DFT results

We ran r²SCAN+rVV10 on CaSn₃ [Pm3̄m, cubic] and found that its incompressibility is 52 GPa.
We ran DFT-LDA on AgSeF₆ [Fm3̄m, cubic] and found that its incompressibility is 76 GPa.
We ran r2SCAN meta-GGA on Hf₃Nb₃Al₂ [Pmmm, orthorhombic] and found that its incompressibility is 136 GPa.
When Sc₂Ni₂GeSi [P6̄m2, hexagonal] is calculated with r2SCAN meta-GGA, the incompressibility is 128 GPa.
When Pt5InBi [P4/mmm] is calculated with r2SCAN meta-GGA, the incompressibility is 170 GPa.
When Hg2Cd3O4(OH)Cl [C2/m] is calculated with r²SCAN+rVV10, the incompressibility is 38 GPa.
We ran r²SCAN+rVV10 on K₃Ge(OH)S₃·H₂O [P1̄, triclinic] and found that its incompressibility is 23 GPa.
We ran r2SCAN meta-GGA on Ni₄Au₃ [I4/mmm, tetragonal] and found that its incompressibility is 175 GPa.